First-principles data

* Ti6Nb2CN in No. 225: vdW-DF3-opt2 cell volume V (40 atoms) 582.3 Å³
* InAlTe3 in No. 9: HSEsol unit cell volume 665.2 Å³, number of atoms in the cell 20
* RbKCl2 in No. 123: MACE-MPA-0 (machine-learned potential) cell volume V 140.4 Å³, number of atoms in the cell 4, volume per atom 35.10 Å³
* Sr2RuPt3Si4 in No. 115: DFT (r2SCAN) unit cell volume 180.5 Å³, number of formula units Z 1